Calculated properties

| formula | space group | method | result |
|---|---|---|---|
| Ca2Rh3P | R-3m | PET-OMAD-S (machine-learned potential) | G_Hill 51.55 GPa; aggregate Young's modulus Y (VRH) 136.3 GPa; elastic modulus C11 221.4 GPa; elastic modulus C12 78.60 GPa; elastic modulus C13 82.02 GPa; elastic modulus C33 221.6 GPa |
| tetragonal CdPbP₂ | I4̄2d, tetragonal | r²SCAN | G_Hill 26.36 GPa; aggregate Young's modulus Y (VRH) 68.38 GPa; elastic modulus C11 77.74 GPa; elastic modulus C12 45.47 GPa; elastic modulus C13 45.10 GPa; elastic modulus C33 78.24 GPa |
| trigonal Ca₃Cu₂Zn₂P₄ | P3̄m1, trigonal | PET-OMAD-S (machine-learned potential) | G_Hill 49.66 GPa; aggregate Young's modulus Y (VRH) 122.2 GPa; elastic modulus C11 172.9 GPa; elastic modulus C12 44.56 GPa; elastic modulus C13 38.31 GPa; elastic modulus C33 108.4 GPa |
| monoclinic Pb₂ZnSn₃Se₆ | C2/m, monoclinic | MACE-MPA-0 (machine-learned potential) | G_Hill 14.53 GPa; aggregate Young's modulus Y (VRH) 37.97 GPa; Hill-averaged Poisson ratio 0.306; longitudinal sound speed in the polycrystalline material 2.834 km/s; polycrystalline transverse sound velocity 1.497 km/s; Debye temperature (elastic) 164.2 K |